DFT results

orthorhombic InLiS2 [Pna2_1]
functional: r2SCAN meta-GGA
remark: signs depend on the cell's orientation
ionic Pockels tensor component r33^ion: 0.21 pm/V
ionic Pockels tensor component r23^ion: 0.26 pm/V
ionic Pockels tensor component r51^ion: 0.11 pm/V
ionic Pockels tensor component r13^ion: -0.07 pm/V
ionic Pockels tensor component r42^ion: -0.04 pm/V

tetragonal La2BaSe4 [I-42d]
functional: r2SCAN and r2SCAN+rVV10
remark: signs depend on the cell's orientation
ionic Pockels tensor component r41^ion: -0.62 pm/V
ionic Pockels tensor component r63^ion: 0.42 pm/V

Ag3(SeO4)F [P-43m]
functional: r2SCAN meta-GGA
remark: signs depend on the cell's orientation
ionic Pockels tensor component r41^ion: -1.74 pm/V

rhombohedral Ga3O7As [R3m]
functional: r2SCAN meta-GGA
remark: signs depend on the cell's orientation
ionic Pockels tensor component r22^ion: 1.42 pm/V
ionic Pockels tensor component r13^ion: 1.21 pm/V
ionic Pockels tensor component r51^ion: 0.64 pm/V
ionic Pockels tensor component r33^ion: 0.64 pm/V